Q: What does r²SCAN give for Sc₅CoIn₂ (Pbam)?
A: The scandium 3d density of states at the Fermi energy per eV per scandium atom is 0.69, the cobalt 3d density of states at the Fermi energy per eV per cobalt atom is 0.20, the indium 5s density of states at the Fermi energy per eV per indium atom is 0.009 and the indium 5p density of states at the Fermi energy per eV per indium atom is 0.34.